Calculated properties

tetragonal copper manganese arsenide in No. 129 by DFT-r2SCAN → rms vibrational amplitude of manganese along a single axis at T = 0 K 0.050 Å, rms vibrational amplitude of copper along a single axis at T = 0 K 0.050 Å, rms vibrational amplitude of arsenic along a single axis at T = 0 K 0.041 Å
Cu2FeSnS4 in I-42m by DFT-r2SCAN → rms vibrational amplitude of copper along a single axis at T = 0 K 0.053 Å, rms vibrational amplitude of iron along a single axis at T = 0 K 0.048 Å, rms vibrational amplitude of tin along a single axis at T = 0 K 0.039 Å, rms vibrational amplitude of sulfur along a single axis at T = 0 K 0.051 Å
thallium samarium sulfide (TlSmS2) in No. 166 by r2SCAN+rVV10 → rms vibrational amplitude of thallium along a single axis at T = 0 K 0.045 Å, rms vibrational amplitude of samarium along a single axis at T = 0 K 0.036 Å, rms vibrational amplitude of sulfur along a single axis at T = 0 K 0.053 Å
HfGeO4 in I41/amd by DFT-r2SCAN → rms vibrational amplitude of hafnium along a single axis at T = 0 K 0.027 Å, rms vibrational amplitude of germanium along a single axis at T = 0 K 0.032 Å, rms vibrational amplitude of oxygen along a single axis at T = 0 K 0.055 Å
MoLuO4Cl in No. 2 by DFT-r2SCAN → rms vibrational amplitude of lutetium along a single axis at T = 0 K 0.032 Å, rms vibrational amplitude of molybdenum along a single axis at T = 0 K 0.034 Å, rms vibrational amplitude of oxygen along a single axis at T = 0 K 0.064 Å, rms vibrational amplitude of chlorine along a single axis at T = 0 K 0.059 Å
ordered Mg0.5Hg0.5Se in No. 115 by r2SCAN+rVV10 → rms vibrational amplitude of magnesium along a single axis at T = 0 K 0.063 Å, rms vibrational amplitude of mercury along a single axis at T = 0 K 0.049 Å, rms vibrational amplitude of selenium along a single axis at T = 0 K 0.047 Å
Ca2MnO4 in I41/acd by r2SCAN+U → rms vibrational amplitude of calcium along a single axis at T = 0 K 0.049 Å, rms vibrational amplitude of manganese along a single axis at T = 0 K 0.034 Å, rms vibrational amplitude of oxygen along a single axis at T = 0 K 0.057 Å
LiMoO2 in R-3m by r2SCAN+U → rms vibrational amplitude of lithium along a single axis at T = 0 K 0.098 Å, rms vibrational amplitude of molybdenum along a single axis at T = 0 K 0.034 Å, rms vibrational amplitude of oxygen along a single axis at T = 0 K 0.054 Å
rubidium cerium actinium sulfide (Rb3CeAc2S6) in No. 12 by r2SCAN+rVV10 → rms vibrational amplitude of rubidium along a single axis at T = 0 K 0.052 Å, rms vibrational amplitude of cerium along a single axis at T = 0 K 0.037 Å, rms vibrational amplitude of actinium along a single axis at T = 0 K 0.033 Å, rms vibrational amplitude of sulfur along a single axis at T = 0 K 0.055 Å
barium samarium nickel oxide (BaSm2NiO5) in No. 71 by r2SCAN+U → rms vibrational amplitude of barium along a single axis at T = 0 K 0.040 Å, rms vibrational amplitude of samarium along a single axis at T = 0 K 0.030 Å, rms vibrational amplitude of nickel along a single axis at T = 0 K 0.041 Å, rms vibrational amplitude of oxygen along a single axis at T = 0 K 0.060 Å
iridium silicide (Ir3Si2) in No. 164 by DFT-r2SCAN → rms vibrational amplitude of iridium along a single axis at T = 0 K 0.027 Å, rms vibrational amplitude of silicon along a single axis at T = 0 K 0.044 Å
silver cadmium tin telluride (Ag2CdSnTe4) in No. 121 by r2SCAN+rVV10 → rms vibrational amplitude of silver along a single axis at T = 0 K 0.056 Å, rms vibrational amplitude of cadmium along a single axis at T = 0 K 0.050 Å, rms vibrational amplitude of tin along a single axis at T = 0 K 0.042 Å, rms vibrational amplitude of tellurium along a single axis at T = 0 K 0.044 Å
Bi6O8S in No. 148 by DFT-r2SCAN → rms vibrational amplitude of bismuth along a single axis at T = 0 K 0.035 Å, rms vibrational amplitude of oxygen along a single axis at T = 0 K 0.066 Å, rms vibrational amplitude of sulfur along a single axis at T = 0 K 0.064 Å
ordered Sr0.8Ca0.2Te in No. 139 by r2SCAN+rVV10 → rms vibrational amplitude of strontium along a single axis at T = 0 K 0.045 Å, rms vibrational amplitude of calcium along a single axis at T = 0 K 0.058 Å, rms vibrational amplitude of tellurium along a single axis at T = 0 K 0.041 Å
barium zinc titanium selenide (BaZnTiSe4) in No. 125 by r2SCAN+rVV10 → rms vibrational amplitude of barium along a single axis at T = 0 K 0.044 Å, rms vibrational amplitude of zinc along a single axis at T = 0 K 0.050 Å, rms vibrational amplitude of titanium along a single axis at T = 0 K 0.044 Å, rms vibrational amplitude of selenium along a single axis at T = 0 K 0.046 Å
SnGe2As3 in No. 12 by r2SCAN+rVV10 → rms vibrational amplitude of tin along a single axis at T = 0 K 0.040 Å, rms vibrational amplitude of germanium along a single axis at T = 0 K 0.043 Å, rms vibrational amplitude of arsenic along a single axis at T = 0 K 0.044 Å
barium gadolinium chloride (Ba2GdCl7) in No. 14 by r2SCAN+rVV10 → rms vibrational amplitude of barium along a single axis at T = 0 K 0.043 Å, rms vibrational amplitude of gadolinium along a single axis at T = 0 K 0.037 Å, rms vibrational amplitude of chlorine along a single axis at T = 0 K 0.062 Å
CaNiGe2 in Cmcm by DFT-r2SCAN → rms vibrational amplitude of calcium along a single axis at T = 0 K 0.052 Å, rms vibrational amplitude of nickel along a single axis at T = 0 K 0.044 Å, rms vibrational amplitude of germanium along a single axis at T = 0 K 0.043 Å
calcium tantalum oxide (Ca3Ta2O8) in No. 15 by DFT-r2SCAN → rms vibrational amplitude of calcium along a single axis at T = 0 K 0.048 Å, rms vibrational amplitude of tantalum along a single axis at T = 0 K 0.029 Å, rms vibrational amplitude of oxygen along a single axis at T = 0 K 0.059 Å
barium magnesium bismuth antimonide (BaMg2BiSb) in No. 156 by r2SCAN+rVV10 → rms vibrational amplitude of barium along a single axis at T = 0 K 0.041 Å, rms vibrational amplitude of magnesium along a single axis at T = 0 K 0.062 Å, rms vibrational amplitude of bismuth along a single axis at T = 0 K 0.036 Å, rms vibrational amplitude of antimony along a single axis at T = 0 K 0.040 Å
alpha-silver(II) fluoride in No. 61 by DFT-r2SCAN → rms vibrational amplitude of silver along a single axis at T = 0 K 0.041 Å, rms vibrational amplitude of fluorine along a single axis at T = 0 K 0.070 Å
magnesium iron oxide (Mg3Fe2O7) in No. 36 by r2SCAN+U → rms vibrational amplitude of magnesium along a single axis at T = 0 K 0.053 Å, rms vibrational amplitude of iron along a single axis at T = 0 K 0.037 Å, rms vibrational amplitude of oxygen along a single axis at T = 0 K 0.055 Å
SnAg2Te2S in No. 36 by r2SCAN+rVV10 → rms vibrational amplitude of silver along a single axis at T = 0 K 0.057 Å, rms vibrational amplitude of tin along a single axis at T = 0 K 0.042 Å, rms vibrational amplitude of tellurium along a single axis at T = 0 K 0.046 Å, rms vibrational amplitude of sulfur along a single axis at T = 0 K 0.057 Å
ordered Ga0.5Al0.5Bi in No. 160 by r2SCAN+rVV10 → rms vibrational amplitude of gallium along a single axis at T = 0 K 0.048 Å, rms vibrational amplitude of aluminum along a single axis at T = 0 K 0.056 Å, rms vibrational amplitude of bismuth along a single axis at T = 0 K 0.037 Å
calcium tantalum molybdenum oxide (Ca2TaMoO6) in No. 14 by r2SCAN+U → rms vibrational amplitude of calcium along a single axis at T = 0 K 0.048 Å, rms vibrational amplitude of tantalum along a single axis at T = 0 K 0.026 Å, rms vibrational amplitude of molybdenum along a single axis at T = 0 K 0.030 Å, rms vibrational amplitude of oxygen along a single axis at T = 0 K 0.056 Å
spinel MgY2S4 by DFT-r2SCAN → rms vibrational amplitude of yttrium along a single axis at T = 0 K 0.041 Å, rms vibrational amplitude of magnesium along a single axis at T = 0 K 0.059 Å, rms vibrational amplitude of sulfur along a single axis at T = 0 K 0.052 Å
pyrite iron disulfide by DFT-r2SCAN → rms vibrational amplitude of iron along a single axis at T = 0 K 0.034 Å, rms vibrational amplitude of sulfur along a single axis at T = 0 K 0.041 Å
AgIrS2 in P21/m by DFT-r2SCAN → rms vibrational amplitude of silver along a single axis at T = 0 K 0.053 Å, rms vibrational amplitude of iridium along a single axis at T = 0 K 0.026 Å, rms vibrational amplitude of sulfur along a single axis at T = 0 K 0.043 Å